First-principles data

[hybrid DFT (HSE06)] tetragonal Na2CuSbSe4 [I-42m, #121]: cell volume (Z = 2) = 457.0 Å³, volume per atom = 28.56 Å³
[r²SCAN+U] triclinic FeP4O12 [P-1, #2]: cell volume V (Z = 2) = 468.5 Å³
[r²SCAN+SOC] hexagonal IrAl6Si2 [P-62m, #189]: cell volume V (Z = 1) = 143.6 Å³
[HISS+SOC] hexagonal Ba2Al3Si [P-6m2, #187]: cell volume V = 176.5 Å³, number of atoms in the cell = 6
[DFT (r2SCAN)] LuCo3B2 [P6/mmm]: cell volume (6 atoms) = 62.45 Å³
[SevenNet-l3i5 (machine-learned potential)] orthorhombic Cu4Zn2AlGa3 [Pmm2, #25]: unit-cell volume = 149.6 Å³, number of formula units Z = 1
[rev-vdW-DF2] Pd2Te2IBr3 [Pm]: conventional cell volume (8 atoms) = 225.9 Å³, volume per atom = 28.24 Å³
[hybrid DFT (HSE06)] ThNF [P4/nmm]: volume of the unit cell (6 atoms) = 98.64 Å³